orthorhombic Cu3 In5 Y2 (Ibam) was studied in r2SCAN, where its N(EF) equals 0.37 per eV per atom.
Within r2SCAN, CoB (Pnma) is found to have a N(EF) of 0.11 per eV per atom.